Calculated properties

At the r2SCAN + SOC level, the Co-Rh-Pt compound CoRh6Pt2 (C2/m) shows an orbital moment μ_L of Co for b-axis magnetisation of 0.074 Bohr magnetons.